Simulation summary

DFT-r2SCAN gives amorphous Mo65Ni35 (remark: a learned potential made the glass) a total density of states (TDOS) at E_F of 0.88 per eV per atom and a band-structure Sommerfeld coefficient γ_band of 2.5 ×10⁻⁴ k_B/K per atom.
DFT-r2SCAN gives amorphous Ca54B24Si15Zr7 (remark: a learned potential made the glass) a total density of states (TDOS) at E_F of 0.56 per eV per atom and a band-structure Sommerfeld coefficient γ_band of 1.6 ×10⁻⁴ k_B/K per atom.
DFT-r2SCAN predicts that Mo72Ti16Ta12 metallic glass (remark: a learned potential made the glass; some cells are partly ordered) has a total density of states (TDOS) at E_F of 0.87 per eV per atom and a band-structure Sommerfeld coefficient γ_band of 2.5 ×10⁻⁴ k_B/K per atom.
DFT-r2SCAN gives amorphous Ni63W20B17 (remark: a learned potential made the glass) a total density of states (TDOS) at E_F of 0.74 per eV per atom and a band-structure Sommerfeld coefficient γ_band of 2.0 ×10⁻⁴ k_B/K per atom.
r2SCAN+rVV10 predicts that At6 Cs2 Na1 Pu1 (Fm-3m) has a total density of states (TDOS) at E_F of 1.05 per eV per atom, a bare Sommerfeld coefficient of 24.7 mJ/(mol K²), a density ρ of 6.02 g/cm³ and a DFT+SOC formation energy of -1.216 eV per atom.
DFT-r2SCAN gives Zr61Y39 metallic glass (remark: a learned potential made the glass; some cells are partly ordered) a total density of states (TDOS) at E_F of 1.2 per eV per atom and a band-structure Sommerfeld coefficient γ_band of 3.4 ×10⁻⁴ k_B/K per atom.
DFT-r2SCAN predicts that a-Ni60B40 (remark: a learned potential made the glass) has a total density of states (TDOS) at E_F of 0.40 per eV per atom and a band-structure Sommerfeld coefficient γ_band of 1.13 ×10⁻⁴ k_B/K per atom.
r2SCAN+rVV10 gives Er6CoTe2 (Amm2) a total density of states (TDOS) at E_F of 0.85 per eV per atom, a bare Sommerfeld coefficient of 18.00 mJ/(mol K²), a density ρ of 9.70 g/cm³ and a net moment of the non-4f electrons of 0.00 μB per formula unit.
DFT-r2SCAN predicts that a-W50Si10B40 (remark: a learned potential made the glass) has a total density of states (TDOS) at E_F of 0.37 per eV per atom and a band-structure Sommerfeld coefficient γ_band of 1.05 ×10⁻⁴ k_B/K per atom.
DFT-r2SCAN gives W78Al22 metallic glass (remark: a learned potential made the glass; some cells are partly ordered) a total density of states (TDOS) at E_F of 0.56 per eV per atom and a band-structure Sommerfeld coefficient γ_band of 1.6 ×10⁻⁴ k_B/K per atom.
DFT-r2SCAN gives amorphous Mo80Si20 (remark: a learned potential made the glass) a total density of states (TDOS) at E_F of 0.69 per eV per atom and a band-structure Sommerfeld coefficient γ_band of 1.9 ×10⁻⁴ k_B/K per atom.
DFT-r2SCAN gives W76Ni24 metallic glass (remark: a learned potential made the glass; some cells are partly ordered) a total density of states (TDOS) at E_F of 0.74 per eV per atom and a band-structure Sommerfeld coefficient γ_band of 2.0 ×10⁻⁴ k_B/K per atom.